Within PBEsol+DMFT, VTaCN (P-6m2) is found to have an electronic specific-heat coefficient γ of 7.220 mJ/(mol K²). Within PBEsol+DMFT, Zr3IrNi2Zn3 (P-62m) is found to have an electronic specific-heat coefficient γ of 15.354 mJ/(mol K²). Within PBEsol+DMFT, Fe3Ir (P63/mmc) (biaxially strained by +3% in the (0001) plane, cell otherwise fixed) is found to have an electronic specific-heat coefficient γ of 20.708 mJ/(mol K²). NbPt (P4/nmm) (in the unit cell of WPt) was studied in PBEsol+DMFT, where its electronic specific-heat coefficient γ equals 3.044 mJ/(mol K²). TiSnPtSe6 (P3m1) ((0001) plane strained biaxially by +1.2%) was studied in PBEsol+DMFT, where its electronic specific-heat coefficient γ equals 3.258 mJ/(mol K²). IrNi3Pd2 (Amm2) was studied in PBEsol+DMFT, where its electronic specific-heat coefficient γ equals 48.816 mJ/(mol K²). HfNiGe (P4/nmm) was studied in PBEsol+DMFT, where its electronic specific-heat coefficient γ equals 4.062 mJ/(mol K²). The (100) surface of TaCo5 (Cmmm) (5.3 Å film) was studied in PBEsol+DMFT, where its electronic specific-heat coefficient γ equals 130.80 mJ/(mol K²). Ba2NiZnAs2 (P-6m2) was studied in PBEsol+DMFT, where its electronic specific-heat coefficient γ equals 10.476 mJ/(mol K²). Within PBEsol+DMFT, Ti2Se (P63/mmc) (in the unit cell of Hf2Se) is found to have an electronic specific-heat coefficient γ of 7.398 mJ/(mol K²). Co2Fe (I4/mcm) was studied in PBEsol+DMFT, where its electronic specific-heat coefficient γ equals 72.30 mJ/(mol K²). Within PBEsol+DMFT, MoCo5 (Cmmm) ((100) plane strained biaxially by +1.5%) is found to have an electronic specific-heat coefficient γ of 53.034 mJ/(mol K²).